DFT results

Task: estimate the r²SCAN result for WY2 (space group I4/mmm) (pressurized to 4 GPa).
Answer: lowest q = 0 optical phonon frequency ν_opt (minus sign if imaginary) 103.0 cm^-1

Task: estimate the r²SCAN result for MgLa2Y (space group P4mm) (-1.6% biaxial strain in the (001) plane).
Answer: lowest q = 0 optical phonon frequency ν_opt (minus sign if imaginary) 63.78 cm^-1

Q: What does r²SCAN give for SnCdK2S4 (space group C2) (+1.6% uniaxial deformation along [010])?
A: The lowest q = 0 optical phonon frequency ν_opt (minus sign if imaginary) is 59.39 cm^-1, the mean clamped-ion dielectric constant is 4.178 and the mean long-wavelength refractive index is 2.044.

Task: estimate the SevenNet-l3i5 (machine-learned potential) result for fluorite-type platinum dialuminide (-1.2% uniaxial deformation along [111]).
Answer: lowest q = 0 optical phonon frequency ν_opt (minus sign if imaginary) 194.3 cm^-1

Q: What does PBEsol give for ZnIr3 (space group I4/mmm)?
A: The lowest q = 0 optical phonon frequency ν_opt (minus sign if imaginary) is 138.8 cm^-1, the phonon-limited basal-plane resistivity at room temperature is 7.754 μΩ·cm, the phonon-limited electrical resistivity ρc at room temperature is 13.71 μΩ·cm, the λ is 0.214 and the electron mean free path at room temperature is 11.94 nm.

Task: estimate the r²SCAN result for SrP (space group Immm).
Answer: lowest q = 0 optical phonon frequency ν_opt (minus sign if imaginary) 116.2 cm^-1

Q: What does LDA give for InZrSc2 (space group P4/mmm) (-1% equibiaxial strain in (001))?
A: The lowest q = 0 optical phonon frequency ν_opt (minus sign if imaginary) is 106.5 cm^-1.

Q: What does PBEsol give for Hf3GeC (space group Cmcm)?
A: The lowest q = 0 optical phonon frequency ν_opt (minus sign if imaginary) is 91.76 cm^-1.

Task: estimate the LDA result for Cu2Al3 (space group P-3m1).
Answer: lowest q = 0 optical phonon frequency ν_opt (minus sign if imaginary) 134.8 cm^-1

Q: What does r²SCAN give for Zr2Se (space group P63/mmc) (+0.5% equibiaxial strain in (11-20))?
A: The lowest q = 0 optical phonon frequency ν_opt (minus sign if imaginary) is 81.42 cm^-1.

Task: estimate the SevenNet-l3i5+D3(BJ) (machine-learned potential) result for ordered GaSe0.5S0.5 (space group R3m) (-0.5% uniaxial deformation along [1-100]).
Answer: lowest q = 0 optical phonon frequency ν_opt (minus sign if imaginary) 14.23 cm^-1

Q: What does r²SCAN give for InGa2AlAs4 (space group Amm2) (-2% uniaxial strain along [100])?
A: The lowest q = 0 optical phonon frequency ν_opt (minus sign if imaginary) is 48.77 cm^-1.